DFT results

Compound	Space group	Method	Result
tetragonal Lu₃BC₃	P4/mmm	r2SCAN+rVV10	volume 13.7 Å³ per atom
SnS-based alloy (SnSe fraction: 50%, dopant: Tl, doping level: 10^18.6/cm³, growth temp.: 300 °C, anion share: 1)	-	VASP (PBEsol with hybrid band edges)	log10 of the holes per cm³ 18.62; acceptor level 0.00151 eV; log10 of the solubility per cm³ 19.99; supersaturation -0.352 eV
ZrTaGe2	P4/mmm	DFT-r2SCAN	lowest optical phonon at the zone centre (negative if imaginary) 80.64 cm⁻¹; resistivity from phonons at 300 K (in the basal plane) 59.21 μΩ cm; resistivity from phonons at 300 K (along c) 38.63 μΩ cm; electron-phonon coupling constant λ 0.810; electrons' mean free path at 300 K 3.272 nm
ThAsS	P4/nmm	r2SCAN+rVV10	density 8.41 g/cm³; cohesive energy 5.98 eV/atom; states at Fermi level 0.33 per eV per atom